DFT results

Zr3C2 (R-3m, no. 166), iridium dissolved at low concentration by DFT-r2SCAN -> heat of solution of Ir 0.62 eV, heat of solution of Ir at saturation 2.72 eV, change of volume by one atom of Ir 11.6 Å³